{"formula": "Y5IrZn4 (110) surface", "sg": "P4/mmm", "case": "slab thickness = 9.9 Å", "xc": "r2SCAN", "mean distance to the nearest neighbour [Å]": 2.936, "distance between the film's outermost nuclei [Å]": 7.565, "shortest distance between two atoms [Å]": 2.777}
{"formula": "Mo4Cu3", "sg": "Fmmm", "case": "[001] axis strained by +3.6%, remaining dimensions unchanged", "xc": "r2SCAN", "mean distance to the nearest neighbour [Å]": 2.584, "shortest distance from Mo to its first shell of neighbours [Å]": 2.584, "longest distance from Mo to its first shell of neighbours [Å]": 3.075}
{"formula": "AuSn2", "sg": "Pnnm", "case": "+4.5% (010) biaxial strain, out-of-plane dimension fixed", "xc": "r2SCAN", "mean distance to the nearest neighbour [Å]": 2.824, "shortest distance from Au to its first shell of neighbours [Å]": 2.824, "longest distance from Au to its first shell of neighbours [Å]": 2.825}
{"formula": "PuGe2", "sg": "C2/c", "xc": "PBEsol", "remark": "doubtful: the cell's symmetry or starting geometry may have kept it from a lower structure", "mean distance to the nearest neighbour [Å]": 2.630, "β of the conventional cell [°]": 109.6, "shortest distance from Ge to its first shell of neighbours [Å]": 2.419, "longest distance from Ge to its first shell of neighbours [Å]": 2.508}
{"formula": "Sc2NbZn (110) surface", "sg": "P4/mmm", "case": "slab thickness = 4.3 Å", "xc": "r2SCAN", "mean distance to the nearest neighbour [Å]": 2.744, "distance between the film's outermost nuclei [Å]": 2.421, "shortest distance between two atoms [Å]": 2.701}
{"formula": "BaSeCl", "sg": "C2/m", "case": "cell parameters taken from BaSCl", "xc": "r2SCAN", "mean distance to the nearest neighbour [Å]": 2.831, "mean distance from the Se site to its first shell of neighbours [Å]": 2.399}
{"formula": "Y2Se2Te", "sg": "P-3m1", "case": "cell parameters taken from Y2S2Te", "xc": "r2SCAN", "mean distance to the nearest neighbour [Å]": 2.832, "mean distance from the Se site to its 4 nearest neighbours [Å]": 2.785}
{"formula": "Na3VH6", "sg": "R-3", "case": "cell parameters taken from Na3CrH6", "xc": "r2SCAN", "mean distance to the nearest neighbour [Å]": 1.910, "mean distance from the V site to its 6 nearest neighbours [Å]": 1.768}